{"formula": "Hf5N4", "sg": "I4/m, no. 87", "xc": "DFT-HSE06", "calculated E_gap [eV]": 0.00}
{"formula": "Al7Lu7MgO24Si", "sg": "P1, no. 1", "xc": "DFT-r2SCAN", "magnetic moment per atom [μ_B/atom]": 0.00}
{"formula": "KNpO5Zn", "sg": "C2/c, no. 15", "xc": "DFT-r2SCAN", "K 3p electron count per atom (filled states)": 6.0, "occupied K 3p band center relative to the valence band maximum [eV]": -11.19, "Zn 3d electron count per atom (filled states)": 9.9, "occupied Zn 3d band center relative to the valence band maximum [eV]": -4.74, "Np 6d electron count per atom (filled states)": 1.7, "occupied Np 6d band center relative to the valence band maximum [eV]": -3.35}
{"formula": "CaBi", "sg": "P63/mmc", "xc": "DFT-r2SCAN", "resistivity ρ_a at room temperature [μΩ-cm]": 140, "resistivity ρ_c at room temperature [μΩ-cm]": 16}
{"formula": "GeNiO3", "sg": "R-3, no. 148", "case": "calculated at 600 K", "xc": "r2SCAN+U", "κ_L ∥ a (within one 100 nm grain) [W/mK]": 6.0, "lattice thermal conductivity along the b axis within a single 100 nm grain [W/mK]": 6.0, "lattice thermal conductivity along the c axis within a single 100 nm grain [W/mK]": 5.1}
{"formula": "Cu2GeS2Se", "sg": "Imm2", "case": "(010) surface, 11.2 Å film", "xc": "DFT-HSE06", "surface electron affinity χ [eV]": 4.36}
{"formula": "BaFe3Sn6", "sg": "Cmcm, no. 63", "xc": "DFT-r2SCAN", "electronic density of states N(E_F) with SO coupling [per eV per atom]": 0.43}
{"formula": "Cu2Si2Tb", "sg": "I4/mmm, no. 139", "xc": "DFT-r2SCAN", "mean Bader effective charge Q_B of Tb [e]": 1.59, "mean Bader effective charge Q_B of Cu [e]": -0.31, "mean Bader effective charge Q_B of Si [e]": -0.48}
{"formula": "Ag2CuIn2", "sg": "I4/mmm, no. 139", "xc": "SevenNet-0 (machine-learned potential)", "softest optical mode frequency at q = 0 (negative if unstable) [1/cm]": 34.04}
{"formula": "Cu2MgSiTe4", "sg": "I-42m, no. 121", "case": "Zn_Cu", "xc": "DFT-HSE06", "remark": "further charges may be stable", "donor level (+1/0) above E_v [eV]": 1.52, "donor level (+1/0) below E_c [eV]": 0.04}
{"formula": "Mg3VO4", "sg": "P2/c", "case": "-2.4% biaxial strain in the (100) plane", "xc": "mTASK", "magnetic moment per atom [μ_B/atom]": 0.00}
{"formula": "C12H6O3", "sg": "C2/c, no. 15", "xc": "r2SCAN+rVV10", "calculated E_gap [eV]": 3.15}
{"formula": "PdPt4Ta", "sg": "C2/m, no. 12", "xc": "DFT-r2SCAN", "enthalpy of formation [eV/atom]": -0.55}
{"formula": "HfO5Sc2", "sg": "P-1, no. 2", "xc": "DFT-r2SCAN", "magnetic moment per atom [μ_B/atom]": 0.00}
{"formula": "Hf21.8Mg11.3Al10.5O28.2N28.2 glass", "xc": "r2SCAN+rVV10", "remark": "a learned potential made the glass; this method failed its lab check; its conductivities tend to be low", "AF thermal conductivity at 600 K [W/mK]": 0.959}
{"formula": "Bi2GePd8", "sg": "Immm, no. 71", "xc": "DFT-r2SCAN", "Pd 4d electron count per atom (filled states)": 9.4, "centre of gravity of the occupied Pd 4d states with respect to the Fermi energy [eV]": -2.82, "Ge 4s electron count per atom (filled states)": 1.4, "centre of gravity of the occupied Ge 4s states with respect to the Fermi energy [eV]": -9.74, "Ge 4p electron count per atom (filled states)": 2.7, "centre of gravity of the occupied Ge 4p states with respect to the Fermi energy [eV]": -4.18}
{"formula": "tetragonal silver cadmium iodide", "sg": "I-42m, no. 121", "case": "-1.2% isotropic strain within the (100) plane", "xc": "PET-OMat-S (machine-learned potential)", "softest optical mode frequency at q = 0 (negative if unstable) [1/cm]": 27.03}
{"formula": "CaGaGe", "sg": "Imm2", "xc": "DFT-r2SCAN", "main component V_zz of the EFG tensor at Ga [×10²¹ V/m²]": 1.99, "(V_xx − V_yy)/V_zz at the Ga site": 0.03, "Ga NQCC (absolute value) [MHz]": 8.22, "maximum gallium nuclear quadrupole resonance (NQR) frequency [MHz]": 4.11, "main component V_zz of the EFG tensor at Ge [×10²¹ V/m²]": -6.06, "(V_xx − V_yy)/V_zz at the Ge site": 0.18}
{"formula": "Cu5Ni4Sn3", "sg": "P3m1, no. 156", "case": "constrained to the Ni4Cu5Al3 lattice", "xc": "DFT-r2SCAN", "calculated E_gap [eV]": 0.00}
{"formula": "Al10CeFe2(110) surface", "sg": "Cmcm, no. 63", "case": "outermost layer 2 Al, subsurface Al and, on the other side, outermost layer 3 Al, subsurface 2 Al", "xc": "DFT-r2SCAN", "average surface energy of the two slab faces [J/m^2]": 1.50, "half the trace of the mean surface stress tensor (tensile positive) [N/m]": 1.5}
{"formula": "MnNi2Ta", "sg": "I4/mmm, no. 139", "xc": "WC", "calculated E_gap [eV]": 0.00}
{"formula": "laurionite-type lead hydroxyiodide", "case": "F_O", "xc": "r2SCAN with HSE06 band edges", "transition level (+1/-1) above E_v [eV]": 2.34, "transition level (+1/-1) below E_c [eV]": 1.34}
{"formula": "Ba2PtSn", "sg": "P2_1/m, no. 11", "xc": "DFT-r2SCAN", "electronic density of states N(E_F) with SO coupling [per eV per atom]": 0.11}
{"formula": "Al3GaP3Sb", "sg": "Cm, no. 8", "xc": "DFT-r2SCAN", "enthalpy of formation [eV/atom]": -0.49}